Q: What does r²SCAN+U give for Cs4BiFeO6 (No. 59)?
A: The net magnetization is 0.00 Bohr magnetons per atom.

Task: estimate the HSE06+D3 result for Si2OS3 (No. 162).
Answer: net magnetization 0.00 Bohr magnetons per atom